According to HSE06 hybrid DFT, BaZrSb2O8 in P-3m1 (on the lattice of BaZrP2O8) has a computed minimum direct band gap of 4.669 eV.
At the r2SCAN+U level, Ni16Sn15PO48 in R3 shows an incompressibility of 178 GPa.